{"formula": "C14H6CaCuN2O8", "sg": "P21/c", "xc": "r2SCAN+rVV10", "total magnetic moment [μB per formula unit]": 1.00}
{"formula": "LiHg4SbTe3", "sg": "P-43m", "xc": "r2SCAN+rVV10", "total spin moment per formula unit [μB]": 0.00}
{"formula": "K3Mn2InCl9", "sg": "P-3m1", "xc": "r2SCAN+U+rVV10", "magnetic moment per formula unit [μB]": 0.00}
{"formula": "NdZnAsO", "sg": "P4/nmm", "xc": "r²SCAN", "remark": "4f moments left out", "net moment [μB/formula unit]": 0.00}